optPBE-vdW gives Li<sub>2</sub>K<sub>2</sub>TeSe [Pmc2<sub>1</sub>] a volume of the conventional unit cell of 322.4 Å³ and a number of atoms in the cell of 12. GGA-PBEsol predicts that Nb<sub>2</sub>InLuO<sub>8</sub> [Cm] has a unit cell volume of 346.7 Å³, a number of formula units Z of 2 and a volume per atom of 14.45 Å³. r2SCAN meta-GGA predicts that Al<sub>2</sub>Pd<sub>2</sub>Si [P-3m1] has a unit cell volume of 77.65 Å³ and a number of atoms in the cell of 5. r2SCAN meta-GGA gives NiMoNb<sub>2</sub>Ti<sub>2</sub> [P4mm] a unit-cell volume of 94.92 Å³ and a number of atoms in the cell of 6. PET-OMat-S (machine-learned potential) predicts that Nb<sub>2</sub>TaZrN<sub>4</sub> [R-3m] has a conventional cell volume (hexagonal axes, Z = 3) of 270.2 Å³. r2SCAN meta-GGA gives In<sub>3</sub>CuSr [I4mm] a unit cell volume (Z = 2) of 248.7 Å³. MACE-MPA-0 (machine-learned potential) gives BaPt4Si4 [I4/m] a volume of the unit cell of 340.9 Å³ and a number of formula units Z of 2. r2SCAN meta-GGA predicts that Zn<sub>2</sub>Sr<sub>2</sub>NaN<sub>3</sub> [I4/mmm] has a volume of the conventional unit cell of 290.7 Å³ and a number of formula units Z of 2. rev-vdW-DF2 gives LaHg2 [P6/mmm] a cell volume (3 atoms) of 78.03 Å³ and a volume per atom of 26.01 Å³. PBE+D3(BJ) predicts that ZnCaF<sub>4</sub> [Cmmm] has a conventional cell volume (Z = 2) of 166.5 Å³. GGA-PBE predicts that TaNbC<sub>2</sub> [R-3m] has a volume of the unit cell (hexagonal axes) of 134.6 Å³, a number of formula units Z of 3 and a volume per atom of 11.22 Å³. r2SCANh gives Mg<sub>6</sub>SbAs<sub>3</sub> [Ia-3] a unit cell volume (80 atoms) of 1996 Å³. HSE06 hybrid DFT gives Pt5Al3 [Cmmm] a conventional cell volume (Z = 2) of 231.8 Å³. r2SCAN meta-GGA predicts that AlGe<sub>7</sub> [P-43m] has a volume of the unit cell (8 atoms) of 185.5 Å³. r2SCAN+rVV10 predicts that Bi<sub>5</sub>Ti<sub>3</sub>Ra [P6/mmm] has a volume of the conventional unit cell (Z = 1) of 260.6 Å³. Stillinger-Weber (force field) gives Hg<sub>3</sub>S<sub>2</sub>Se [P3m1] a cell volume (6 atoms) of 156.4 Å³ and a volume per atom of 26.07 Å³.